First-principles data

GGA-PBEsol predicts that rhombohedral CoPt3Al4 [#146] (pressurized to 4.5 GPa) has a mean density of states in a window of roughly ±0.2 eV centred on EF of 0.592 states/eV per atom.